Formula; Space group; System; Theory; Remark; Result
tetragonal Mg2SnSiAs4; I-4; -; DFT-PBEsol; -; "hole conductivity effective mass (directional harmonic mean) 0.236 m0; median optical transition energy 3.527 eV"
cotunnite (lead chloride); Pnma; +0.75% shear strain between [010] and [100]; GLLB-SC; -; hole conductivity effective mass (directional harmonic mean) 2.115 m0
monoclinic Ag2Ga2STe3; C2; -; DFT-PBEsol; -; "hole conductivity effective mass (directional harmonic mean) 0.127 m0; shear modulus (VRH average) 18.46 GPa; modulus of elasticity (Hill average) 49.58 GPa; Voigt-Reuss-Hill Poisson ratio ν_VRH 0.343; polycrystalline longitudinal sound velocity 3.632 km s⁻¹; transverse wave speed c_T in a polycrystalline solid 1.776 km s⁻¹"
orthorhombic BaCa3Te4; Cmmm; -; DFT-r2SCAN; -; "hole conductivity effective mass (directional harmonic mean) 0.370 m0; shear modulus (VRH average) 23.09 GPa; modulus of elasticity (Hill average) 57.39 GPa; Voigt-Reuss-Hill Poisson ratio ν_VRH 0.243; polycrystalline longitudinal sound velocity 3.889 km s⁻¹"
monoclinic C6H8P2O4S; P21/m; -; DFT (LDA); -; hole conductivity effective mass (directional harmonic mean) 0.955 m0
hexagonal CsSrCO3F; P-6m2; -; DFT-r2SCAN; doubtful; hole conductivity effective mass (directional harmonic mean) 2.177 m0
C8H12S4; P-1; at 0.5 GPa; DFT (LDA); -; hole conductivity effective mass (directional harmonic mean) 1.925 m0
monoclinic Sr2P2O2Se3; C2/m; -; DFT-r2SCAN; -; hole conductivity effective mass (directional harmonic mean) 0.268 m0
trigonal RbCdBiBr6; P312; -; DFT-r2SCAN; doubtful: two programs disagree under PBEsol; hole conductivity effective mass (directional harmonic mean) 7.319 m0
trigonal CsMgBiBr6; P312; -; DFT-r2SCAN; doubtful; hole conductivity effective mass (directional harmonic mean) 7.283 m0
monoclinic ScSbSe3; P21/m; +1.6% biaxial strain in the (001) plane, other dimensions held; LAK; -; hole conductivity effective mass (directional harmonic mean) 0.643 m0
monoclinic Hf2Sn2Se5S3; Cm; -; TM; -; hole conductivity effective mass (directional harmonic mean) 0.348 m0
trigonal SnPbMg2Se2Te2; P3m1; 2 + 2 superlattice; DFT-HSE06; -; hole conductivity effective mass (directional harmonic mean) 0.661 m0
rhombohedral AuInS2; R-3m; -; AK13; doubtful; hole conductivity effective mass (directional harmonic mean) 0.760 m0
monoclinic GaBr2I; C2/m; -; r2SCAN+D3(BJ); doubtful; hole conductivity effective mass (directional harmonic mean) 8.593 m0
triclinic C6H22Br4N2Sn; P-1; at 3 GPa; EV93; -; hole conductivity effective mass (directional harmonic mean) 2.567 m0
rhombohedral ZnAlInTiO6; R3; -; r2SCAN+D3(BJ); -; "hole conductivity effective mass (directional harmonic mean) 1.726 m0; highest Γ-point phonon frequency of the simulation cell 704.1 1/cm; mixing energy relative to ZnIn2TiO6 and ZnAl2TiO6 in the R3 structure 29.77 meV atom⁻¹"
trigonal Mg4Zn2S3Se3; P3m1; -; DFT-r2SCAN; -; "hole conductivity effective mass (directional harmonic mean) 0.622 m0; shear modulus (VRH average) 21.54 GPa; modulus of elasticity (Hill average) 57.57 GPa; C11 89.41 GPa; C12 46.02 GPa"
monoclinic C5H13Cl3N2Cd; P21; on the lattice of C5H13Cl3N2Zn; DFT (LDA); -; hole conductivity effective mass (directional harmonic mean) 2.807 m0
orthorhombic WS3 (tungsten trisulfide); Pbcn; at 0.5 GPa; TM; -; hole conductivity effective mass (directional harmonic mean) 1.461 m0
monoclinic Al2P2Se5S; Cm; -; HSE06+D3(BJ); doubtful; hole conductivity effective mass (directional harmonic mean) 0.507 m0
Al4Se4TeS; Pmm2; -3% biaxial strain in the (100) plane; mBJ; -; hole conductivity effective mass (directional harmonic mean) 1.775 m0
trigonal Li2TiF6 (lithium hexafluorotitanate); P-31m; -; DFT (LDA); doubtful; hole conductivity effective mass (directional harmonic mean) 2.035 m0
tetragonal Zr2Au2AlGa; P-4m2; -; DFT-PBEsol; -; "hole conductivity effective mass (directional harmonic mean) 0.269 m0; shear modulus (VRH average) 55.02 GPa; modulus of elasticity (Hill average) 144.6 GPa; mixing energy relative to ZrAuGa and ZrAuAl in the F-43m structure -0.117 meV atom⁻¹; Voigt-Reuss-Hill Poisson ratio ν_VRH 0.314; polycrystalline longitudinal sound velocity 4.692 km s⁻¹"